Calculated properties

Within r²SCAN, pyrite-type MgSe₂ [Pa-3, no. 205] is found to have a net magnetic moment of 0.00 μB per formula unit.

Within GGA-PBEsol, InCoO₃ [P6₃/mmc, no. 194] (remark: another spin order may be lower) is found to have a net magnetic moment of 1.68 μB per formula unit.

hexagonal Laves phase MoBe₂ was studied in r²SCAN, where its net magnetic moment equals 0.00 μB per formula unit.

VSn₂Pt₂Te₁₀ [P-3m1, no. 164] was studied in r2SCAN+D3(BJ) (remark: another spin order may be lower), where its net magnetic moment equals 1.70 μB per formula unit.

Within GGA-PBEsol, LaPdSn [Pnma] is found to have a net magnetic moment of 0.00 μB per formula unit.

BaCuS₂ [P4/nmm, no. 129] was studied in r2SCAN+rVV10, where its net magnetic moment equals 0.00 μB per formula unit.

Within LDA, CsVBr₃ [P6₃/mmc, no. 194] (remark: other calculations of this phase find no net moment) is found to have a net magnetic moment of 2.40 μB per formula unit.

Within r²SCAN, Al₅C₃O [P6₃mc, no. 186] is found to have a net magnetic moment of 0.00 μB per formula unit.

Within r²SCAN, Nb₃As [P4₂/n, no. 86] is found to have a net magnetic moment of 0.00 μB per formula unit.

Within GGA-PBEsol, MnFeCo2Ni4 [C2/m] (remark: another spin order may be lower) is found to have a net magnetic moment of 10.46 μB per formula unit.

Cs2Zn2BeSe4 [C222] was studied in r2SCAN+rVV10, where its net magnetic moment equals 0.00 μB per formula unit.

Mg₅₆Si₇N₄₈Te [F222, no. 22] was studied in r²SCAN, where its net magnetic moment equals 0.00 μB per formula unit.